Simulation summary

WC run on ordered Mg0.25Cd0.25Zn0.5O (Pm, monoclinic), N_O (next to 2 Cd, 1 Mg and 1 Zn), 12.5% N finished: calculated energy gap between occupied and unoccupied states = 0.000 eV
SCAN+rVV10 run on CaLaAuSn (F-43m) finished: calculated energy gap between occupied and unoccupied states = 0.000 eV
evGW@r²SCAN run on stannite Cu2CdSnS4 (I-42m), Ag substituting for Cu, 1 in 8 finished: calculated energy gap between occupied and unoccupied states = 0.269 eV
HSE06 run on Mg2Cd3ZnTe6 (Cm), Li substituting for Mg (site 1 of 2), 16.7% Li finished: calculated energy gap between occupied and unoccupied states = 0.000 eV